1. osmium trioxide difluoride (OsO3F2) (space group P21/c): r2SCAN + spin-orbit coupling magnitude of the valence-band spin splitting 0.00 meV, valence-band spin-splitting coefficient α 0.00 eV Å, energy separation of the spin-split conduction bands 0.00 meV, CB spin-splitting coefficient α 0.00 eV Å
2. BiIn2SnTe4 (space group P2/m): r2SCAN+rVV10 5p-projected electron count per Te site in the occupied bands 4.3, occupied Te 5p band center relative to the Fermi level -3.08 eV
3. HfInCuTe2S (space group Cmcm): r²SCAN hole effective mass along [100] 0.10 mₑ, mh* (∥ b) 1.5 mₑ, c-axis hole effective mass 1.8 mₑ
4. CaLa2Te3 (space group P-3m1): r2SCAN+rVV10 bare conduction-electron plasma energy Ep 3.03 eV, minimum Drude plasma frequency over polarization directions 1.53 eV, lowest plasmon energy ħω_pl 1.53 eV, transparency bandwidth above the plasmon resonance 0.00 eV, solar absorptance αs (opaque) 62 %, visible light transmission (VLT) through a 10 nm film 74 %